Simulation summary

compound  symmetry  case  functional  remark  result
PaZrI4  Cm  -  r²SCAN+rVV10  -  average volume per atom 34.2 A^3/atom
Sc1.5Lu0.5O3  Ia-3  random alloy  r2SCAN  -  average volume per atom 12.4 A^3/atom
PbSnSSe  R-3m  -3% biaxial strain in (0001), no Poisson relaxation  r2SCAN  -  lowest q = 0 optical phonon frequency ν_opt (minus sign if imaginary) 40.78 cm⁻¹
ZnIn2SnO6  Ibca  -  r2SCAN  -  area-averaged γ of the equilibrium crystal shape (ECS) 1.01 J m⁻²; relative area of the most exposed facet family in the Wulff construction 100 %; equilibrium crystal shape (ECS) flatness 1; elongation of the Wulff shape 1.002; sphericity of the equilibrium crystal shape 0.85; ΔE_f (5 nm particle) -1.672 eV atom⁻¹
Bi3AsTe6  R3m  -  MACE-MPA-0+D3(BJ) (machine-learned potential)  -  average volume per atom 31.9 A^3/atom
C5H7FO4  P2_1/c  -  r²SCAN+rVV10 shifted to the HSE06 gap  -  direct-transition absorption onset at α = 1 × 10⁴ cm⁻¹ 6.65 eV; calculated absorption onset relative to the band gap 0.03 eV; direct-transition absorption onset at α = 10 × 10⁴ cm⁻¹ 6.71 eV; absorption coefficient at 589 nm from direct transitions 0.00 per μm; ideal solar conversion efficiency of a 0.5 micron thick PV cell without phonon-assisted absorption 0.0 %
amorphous SiCOH (atomic ratio Si:C:O:H = 73:11:5:11, ρ = 2.249 g/cm³)  -  -  r²SCAN+rVV10  a learned potential made the glass  elastic modulus 109.084 GPa; average bond distance 2.223 Å; per-atom formation energy 0.033 eV atom⁻¹; pressure -1.594 GPa
Ag6S2F3  P-1  -  r2SCAN  -  worst-axis ρ_0λ 72.4 ×10⁻¹⁶ Ω m²